According to r2SCAN, MgAg2SiS4 [I-42m] (at 4 GPa) has a dilatation ΔV/V of -5.347 %.
According to HSE06 with spin–orbit coupling, holes in ZnS [P3m1] has a thermoelectric power (TEP) at 900 K with doping of 1e+21 per cubic centimetre of 148 μV/K.
At the r2SCAN level, CuPtF6 [P-1] shows an energy above the convex hull of 0.0 meV per atom, a cohesive energy (E_coh) of 3.51 eV atom⁻¹, a ρ of 6.40 g/cm^3 and an energy of formation including the spin-orbit interaction of -1.672 eV atom⁻¹.
According to HSE06 with spin–orbit coupling, holes in Ba2Y2O5 [P4/mmm] has a thermoelectric power (TEP) at 900 K with doping of 1e+18 per cubic centimetre of 774 μV/K, a thermoelectric power (TEP) at 900 K with doping of 1e+19 per cubic centimetre of 576 μV/K, a thermoelectric power (TEP) at 900 K with doping of 1e+20 per cubic centimetre of 381 μV/K and a thermoelectric power (TEP) at 900 K with doping of 1e+21 per cubic centimetre of 207 μV/K.
According to PBEsol, CdBiS2I [C2/m] has a hole eff. mass (directional harmonic avg.) of 0.860 m_0, a modulus of rigidity (Hill average) of 19.32 GPa, a Young's modulus (Voigt–Reuss–Hill average) of 50.10 GPa, a Poisson's ratio (Voigt–Reuss–Hill average) of 0.297 and a longitudinal wave velocity of the polycrystalline aggregate of 3.199 km s⁻¹.
At the r2SCAN level, Ba2SrCaO4 [P2/m] shows an electron band mass of 0.57 m_0.
According to optB86b-vdW, Mg2ZnS2Se [Cmc21] has a hole eff. mass (directional harmonic avg.) of 0.605 m_0.
At the r2SCAN level, Cs3Pm(PO4)2 [P-3m1] (remark: 4f levels left out) shows a computed bandgap of 5.36 eV.